Simulation summary

| Crystal | Symmetry | Theory | Result |
|---|---|---|---|
| Sc4Hf3Ga | #187 | a learned potential, quasi-harmonic to first order, at constant pressure, on a structure that the potential relaxed and DFT didn't | heat capacity at constant pressure at 300 K by a learned potential 192.8 J/(mol K) |
| La2Ni2Sn | #71 | r²SCAN, harmonic | upper bound over lower bound of the lowest forbidden phonon frequency range (DFT-r2SCAN, 1 if there is none) 1; ZPVE (r²SCAN) 18.6 meV atom⁻¹; phonon entropy at 298 K calculated with r2SCAN 225.5 J/(mol K) |
| MoPt | Pmma | PET-OMAD-S (machine-learned potential) | softest optical mode frequency at q = 0 (negative if unstable) 95.74 cm⁻¹; directionally averaged linear coefficient of thermal expansion (CTE) at room temperature 6.588 ×10⁻⁶ K⁻¹; overall Grueneisen parameter (T = 300 K) 2.152; Cp(300 K) 47.86 J/(mol K); S_298.15 65.50 J/(mol K) |
| Zr2GeAs | #63 | PET-OMAD, quasi-harmonic to first order, at constant pressure (on a structure that the potential relaxed and DFT didn't) | heat capacity at constant pressure at 300 K by a learned potential 96.4 J/(mol K) |